La8Co3Pd2 (space group C2/m, #12) was studied in r²SCAN, where its cell volume (Z = 2) equals 782.6 Å³. Within r²SCAN, GdBiO3 (space group R-3) is found to have a cell volume (hexagonal axes) of 476.7 Å³ and a number of formula units Z of 6. Within r2SCAN+rVV10, HfCo2BGe (space group I4mm) is found to have a cell volume (10 atoms) of 119.3 Å³. SrZnPtO4 (space group P2/m, #10) was studied in GGA-PBEsol, where its cell volume equals 95.73 Å³ and its number of formula units Z equals 1. Ba2AgAuIn (space group Imm2, #44) was studied in GGA-PBEsol, where its cell volume (10 atoms) equals 297.6 Å³. InAlO3 (space group R32, #155) was studied in r²SCAN, where its cell volume (hexagonal axes, 30 atoms) equals 315.9 Å³. Within SCAN+rVV10, L10 CoPt (space group P4/mmm) is found to have a cell volume (2 atoms) of 25.76 Å³ and a volume per atom of 12.88 Å³. Ti2Ir (space group I4/mcm, #140) was studied in GAM, where its cell volume (Z = 4) equals 200.8 Å³ and its volume per atom equals 16.73 Å³. Cd4SnSe3Te2 (space group R3m, #160) was studied in PET-OMAD-S (machine-learned potential), where its cell volume (hexagonal axes) equals 748.2 Å³ and its number of atoms in the cell equals 30. Ca2Rh5InB2 (space group P4/mbm) was studied in r²SCAN, where its cell volume (Z = 2) equals 292.0 Å³. Within r²SCAN, NiIn6Bi2 (space group P-62m, #189) is found to have a cell volume (Z = 1) of 232.3 Å³. SbI3Cl8 (space group P-1, #2) was studied in r2SCAN+rVV10, where its cell volume (12 atoms) equals 373.3 Å³ and its volume per atom equals 31.11 Å³. TaPt2 (space group Immm, #71) was studied in r²SCAN, where its cell volume equals 94.79 Å³, its number of formula units Z equals 2 and its volume per atom equals 15.80 Å³. BaPbCl4 (space group P4/mmm) was studied in GGA-PBEsol, where its cell volume equals 177.3 Å³ and its number of atoms in the cell equals 6. HoBi7Zn16V8O48 (space group P1, #1) was studied in r²SCAN, where its cell volume (Z = 1) equals 1030 Å³ and its volume per atom equals 12.88 Å³. Within HSEsol, W2Re (space group Cmmm, #65) is found to have a cell volume of 181.8 Å³, a number of formula units Z of 4 and a volume per atom of 15.15 Å³. Sr6Ca2N4Se (space group R3m, #160) was studied in HSE, where its cell volume (hexagonal axes) equals 1042 Å³, its number of formula units Z equals 3 and its volume per atom equals 26.71 Å³. Within r2SCAN+rVV10, CdZnS2 (space group P2/m) is found to have a cell volume of 180.6 Å³, a number of formula units Z of 2 and a volume per atom of 22.58 Å³. Mn8Co3NiAl4 (space group P-43m) was studied in PET-OMat-S (machine-learned potential), where its cell volume equals 187.6 Å³, its number of atoms in the cell equals 16 and its volume per atom equals 11.72 Å³. Mo5Pt3 (space group Cmmm, #65) was studied in optB88-vdW, where its cell volume equals 248.6 Å³, its number of formula units Z equals 2 and its volume per atom equals 15.54 Å³. Within GFN1-xTB (tight binding), ZrSi5N8 (space group F-43m, #216) is found to have a cell volume (Z = 4) of 539.7 Å³. K2NiF4-type calcium orthogermanate was studied in revTPSS, where its cell volume equals 165.6 Å³ and its number of atoms in the cell equals 14. CdMg3Zn2Se6 (space group P3m1, #156) was studied in vdW-DF-cx, where its cell volume equals 307.6 Å³ and its number of formula units Z equals 1. Within r2SCAN+SOC, Sr3AuN (space group Pm-3m, #221) is found to have a cell volume (5 atoms) of 136.6 Å³ and a volume per atom of 27.31 Å³.